Simulation summary

Formula, Space group, Theory, Remark, Result
MoWS₂Se₂, "P-6m2, #187", GFN1-xTB (tight binding), doubtful: it relaxed to a cell whose proportions differ from the given one's by over 8%, unit cell volume (6 atoms) 109.1 Å³
ReSSe, F-43m, HISS, -, cell volume V (48 atoms) 885.9 Å³
C6H9NO5S, P21, r2SCAN+rVV10, -, unit cell volume (Z = 2) 396.0 Å³
HfFeGe, Pnma, r2SCAN, -, unit-cell volume (Z = 4) 188.4 Å³
spinel tin nitride, "Fd-3m, #227", BEEF-vdW, -, volume of the conventional unit cell (Z = 8) 768.9 Å³
SiBiTe3, P-31m, r2SCAN+rVV10, -, unit cell volume 338.4 Å³; number of formula units Z 2
AlGaInPAs₂, "Pm, #6", PET-MAD-S 1.6 (machine-learned potential), -, cell volume (Z = 2) 285.4 Å³
ZnSc₂Cd, "P4/mmm, #123", r2SCAN, -, volume of the conventional unit cell 80.43 Å³; number of formula units Z 1; volume per atom 20.11 Å³
In2CTe, R3m, PBEsol, -, conventional cell volume (hexagonal axes) 290.3 Å³; number of atoms in the cell 12
ZrSc₂N₂, "R-3m, #166", r2SCAN+rVV10, -, unit-cell volume (hexagonal axes) 215.2 Å³; number of atoms in the cell 15
tetragonal indium monotelluride, -, BEEF-vdW, -, unit cell volume 564.5 Å³; number of formula units Z 8
NbTaCN, "P3m1, #156", SCAN, -, unit cell volume (4 atoms) 43.12 Å³